## GaAl₂N₃ (I4̄m2, No. 119)
hybrid DFT (HSE06) results
magnetic moment: 0.00 μB/formula unit

## SrLaMnNbO6 (Pc)
hybrid DFT (HSE06) results
magnetic moment: 0.00 μB/formula unit

## ScNi₃B₂ (Imma, No. 74)
DFT (r2SCAN) results
magnetic moment: 0.00 μB/formula unit

## CsBaUO4 (I4mm)
r2SCAN+U results
magnetic moment: 0.00 μB/formula unit

## SmInTe₂ (R3̄m, No. 166)
rMS-RPBEl results
remark: another spin order may be lower
magnetic moment: 5.54 μB/formula unit

## CsZr₂Cl₉ (P6̄m2, No. 187)
DFT-PBE results
magnetic moment: 0.00 μB/formula unit

## Fe₂Ir (C2/m, No. 12)
DFT-PBEsol results
remark: doubtful: it relaxed to a cell whose proportions differ from the given one's by over 8%
magnetic moment: 4.55 μB/formula unit

## HfCrN (Cmmm, No. 65)
DFT-PBE results
remark: another spin order may be lower
magnetic moment: 0.71 μB/formula unit